PET-MAD-S 1.6 (machine-learned potential) gives ordered ZnS0.2Se0.8 (space group I-4) a unit cell volume of 441.5 Å³ and a number of atoms in the cell of 20.

PET-MAD-S 1.6 (machine-learned potential) predicts that VHfSb (space group I4/mmm) has a conventional cell volume of 228.9 Å³, a number of atoms in the cell of 12 and a volume per atom of 19.08 Å³.

DFT-PBEsol predicts that K4FrBr5 (space group Immm) has a cell volume of 766.2 Å³ and a number of atoms in the cell of 20.

PET-OMAD-S (machine-learned potential) predicts that RhCoSi4 (space group P4/mmm) has a unit-cell volume (Z = 1) of 81.87 Å³.